{"formula": "LaGaOS2", "sg": "Pbcm", "case": "O vacancy", "xc": "DD-RSH-CAM", "remark": "further charges may be stable", "ε(2-/0) − E_v [eV]": 3.08, "E_c − ε(2-/0) [eV]": 0.34}
{"formula": "AgNb3O8", "sg": "Ibam", "case": "Nb self-interstitial", "xc": "HSE06", "remark": "further charges may be stable", "ε(4+/5+) − E_v [eV]": 2.15, "E_c − ε(4+/5+) [eV]": 0.89, "ε(3+/4+) − E_v [eV]": 2.46, "E_c − ε(3+/4+) [eV]": 0.58, "ε(2+/3+) − E_v [eV]": 2.47, "E_c − ε(2+/3+) [eV]": 0.57}
{"formula": "wurtzite zinc telluride", "sg": "P63mc", "case": "H at an interstitial site", "xc": "r2SCAN+rVV10 with HSE06 band edges", "ε(1-/1+) − E_v [eV]": 0.88, "E_c − ε(1-/1+) [eV]": 1.46}
{"formula": "Sr2ScGaO5", "sg": "Ima2", "case": "Mg on Sc's site", "xc": "r2SCAN with HSE06 band edges", "remark": "further charges may be stable", "ε(1-/0) − E_v [eV]": 0.99, "E_c − ε(1-/0) [eV]": 3.51}